DFT results

At the PET-OMAD-S (machine-learned potential) level, Ba3In2O5Cl2 (I4/mmm) shows a cell volume (24 atoms) of 446.8 Å³.

At the PBE level, open-framework Si (Si24) shows a cell volume of 526.9 Å³ and a number of atoms in the cell of 24.

According to optB88-vdW, Hg$_{3}$S$_{2}$Te (P3m1, no. 156) has a cell volume of 172.4 Å³ and a number of atoms in the cell of 6.

According to LDA, Cs2LiGaF6 (Fm-3m) has a cell volume of 571.1 Å³ and a number of formula units Z of 4.

According to r2SCAN, Co (Fm-3m) has a cell volume (4 atoms) of 43.24 Å³.

According to PBEsol, Y$_{2}$Zn$_{17}$ (R$\bar{3}$m, no. 166) has a cell volume (hexagonal axes, Z = 3) of 868.1 Å³.

At the r2SCAN+rVV10 level, Cs$_{2}$I$_{6}$Ni (P6$_{3}$mc, no. 186) shows a cell volume of 697.5 Å³ and a number of atoms in the cell of 18.

According to HSE06, AlCuRh$_{2}$ (P4mm, no. 99) has a cell volume of 52.18 Å³ and a number of atoms in the cell of 4.